DFT (r2SCAN) run on Cd4GeSTe4 in I4mm finished: unit cell volume = 558.5 Å³, number of formula units Z = 2
MACE-MPA-0 (machine-learned potential) run on InAsO3 in R3m finished: unit cell volume (hexagonal axes) = 241.5 Å³, number of atoms in the cell = 15
DFT (r2SCAN) run on Al2GaZr2 in Fdd2 finished: unit cell volume (40 atoms) = 735.6 Å³
PET-MAD-S 1.6 (machine-learned potential) run on Cd2In3GaS8 in C2 finished: unit cell volume = 707.5 Å³, number of atoms in the cell = 28
DFT (r2SCAN) run on Hg2Mg in Fddd finished: unit cell volume = 525.4 Å³, number of formula units Z = 8, volume per atom = 21.89 Å³
r²SCAN+rVV10 run on V2SeS in P-6m2 finished: unit cell volume = 67.40 Å³, number of formula units Z = 1
MACE-MPA-0 (machine-learned potential) run on Cu2Ba4O3S3 in Cm finished: unit cell volume (24 atoms) = 545.0 Å³, volume per atom = 22.71 Å³
SevenNet-0+D3(BJ) (machine-learned potential) run on Zr2HfGeO8 in Pmm2 finished: unit cell volume (Z = 1) = 132.4 Å³
MACE-MPA-0 (machine-learned potential) run on SnIr3V2 in P4/mmm finished: unit cell volume = 90.56 Å³, number of atoms in the cell = 6
rVV10 run on SnNbTe4 in P3m1 finished: unit cell volume = 188.2 Å³, number of atoms in the cell = 6
DFT (r2SCAN) run on SnAg2Cu in I4/mmm finished: unit cell volume (8 atoms) = 138.6 Å³, volume per atom = 17.33 Å³
HSE06+D3 run on Eu3In2P4 in Pnnm finished: unit cell volume = 438.7 Å³, number of formula units Z = 2
DFT (LDA) run on GaLa3O in Pm-3m finished: unit cell volume (5 atoms) = 117.3 Å³, volume per atom = 23.47 Å³
PBE+D3(BJ) run on SnMgO2 in P4mm finished: unit cell volume (4 atoms) = 68.37 Å³
PET-OMat-S (machine-learned potential) run on GaGe2Bi in I-42d finished: unit cell volume = 461.0 Å³, number of formula units Z = 4
DFT (r2SCAN) run on Cu9Ca2Sr in C2/m finished: unit cell volume (24 atoms) = 392.0 Å³
DFT (PBEsol) run on CeB3C3 in R3m finished: unit cell volume (hexagonal axes) = 197.8 Å³, number of formula units Z = 3
DFT (PBE) run on ZnCuAs in F-43m finished: unit cell volume (12 atoms) = 209.9 Å³, volume per atom = 17.49 Å³
DFT (PBE) run on AlTlS2 in C2/c finished: unit cell volume (16 atoms) = 458.4 Å³
DFT (r2SCAN) run on W3SiGe5 in C2 finished: unit cell volume = 265.9 Å³, number of atoms in the cell = 18
PET-OMat-S (machine-learned potential) run on SnCuNa2Cl6 in R3 finished: unit cell volume (hexagonal axes) = 742.4 Å³, number of atoms in the cell = 30, volume per atom = 24.75 Å³
MACE-MPA-0 (machine-learned potential) run on InCa2KBr6 in R3 finished: unit cell volume (hexagonal axes, Z = 3) = 1087 Å³
DFT (r2SCAN) run on Ti3Na2O7 in P21/m finished: unit cell volume = 289.0 Å³, number of atoms in the cell = 24
DFT (r2SCAN) run on Ga3V4Sc2N3 in C2/c finished: unit cell volume (Z = 4) = 610.6 Å³